First-principles data

At the PET-MAD-S 1.6 (machine-learned potential) level, monoclinic Sc₅AlN₆ (P2/m, no. 10) shows a volume of the unit cell (12 atoms) of 129.5 Å³.

According to r²SCAN+rVV10, tetragonal BaVO₂H (P4/mmm, no. 123) has a volume of the unit cell of 61.97 Å³ and a number of atoms in the cell of 5.